DFT results

compound & space group & method & remark & total spin moment [μB/formula unit] \\
\hline
Ho2S3 & P6322 & r2SCAN meta-GGA & 4f moments left out & 0.00 \\
triclinic EuIn$_{11}$Ge$_{6}$Te$_{35}$I & P1, triclinic & r2SCAN+rVV10 & the magnetic order is undecided & 7.00 \\
PtTl4 & Im-3m & DFT (PBEsol) & - & 0.00 \\
orthorhombic VPF & Cmmm, orthorhombic & DFT (PBEsol) & not the ground state & 1.09 \\
tetragonal YCoGa$_{5}$ & P4/mmm, tetragonal & DFT (PBE) & - & 0.00 \\
tetragonal AgPb$_{4}$O$_{4}$Cl & P4/n, tetragonal & r2SCAN+rVV10 & - & 0.00 \\
cubic Cs$_{3}$CrF$_{6}$ & Fm-3m, cubic & DD-RSH-CAM & another spin order may be lower & 3.0 \\
cubic AcIrS & P2$_{1}$3, cubic & r2SCAN meta-GGA & - & 0.00 \\
tetragonal dimanganese antimonide & P4/nmm, tetragonal & DFT-LDA & not the ground state & 4.57 \\
tetragonal NpPd$_{2}$Si$_{2}$ & I4/mmm, tetragonal & DFT-LDA & not the ground state & 3.65 \\
wolframite-type ferric niobate & - & HSE06 hybrid DFT & other calculations of this phase find no net moment & 5.00 \\
trigonal Ca$_{2}$Ni$_{4}$Al$_{9}$Si$_{5}$ & P-3m1, trigonal & r2SCAN meta-GGA & - & 0.00 \\
triclinic BiCu(CO$_{3}$)$_{2}$ & P-1, triclinic & r2SCAN+rVV10 & - & 0.00 \\
1T-CrTe2 & P-3m1 & DFT (PBE) & - & 2.47 \\
orthorhombic MgPt$_{2}$Ni & Cmmm, orthorhombic & AM05 & - & 0.00 \\
cubic Ba$_{2}$BiAlO$_{6}$ & Fm-3m, cubic & r2SCAN meta-GGA & - & 0.00 \\
orthorhombic Hf$_{2}$NbVO$_{8}$ & Cmm2, orthorhombic & DFT-LDA & another spin order may be lower & 2.00 \\
SrCrNpO6 & P-31c & r2SCAN meta-GGA & - & 3.00 \\
orthorhombic zinc metavanadate & Amm2, orthorhombic & r2SCAN meta-GGA & - & 0.00 \\
rhombohedral gadolinium orthogallate & R3c, rhombohedral & AM05+U+SOC & another spin order may be lower & 6.96 \\
trigonal SrRuNiO$_{6}$ & P312, trigonal & r2SCAN meta-GGA & - & 2.00 \\
Hf5Si3 & P63/mcm & r2SCAN meta-GGA & - & 0.00 \\
orthorhombic CaLuMn$_{2}$O$_{6}$ & Pmc2$_{1}$, orthorhombic & PBE+U & another spin order may be lower & 7.0 \\
rhombohedral CdMoCl$_{6}$ & R-3m, rhombohedral & DFT (PBE) & another spin order may be lower & 2.0 \\